DFT results

With hybrid DFT (HSE06), we obtain for Mg on Ga's site in Ga8SbAs7 (F-43m) (site 16e at 0.62 0.62 0.62) a (0/−1) acceptor level above the valence band of 0.03 eV and a (0/−1) acceptor level below the conduction band of 0.88 eV. Calculations on La on Al's site in amorphous Al2SiO5 (mean over sites) with hybrid DFT (HSE06) (remark: this method failed its lab check; a learned potential made the glass; HSE06 spreads holes too much in silica; the carrier often lies away from the defect) yield a (0/−1) acceptor level above the valence band of 5.42 eV and a (0/−1) acceptor level below the conduction band of 0.31 eV.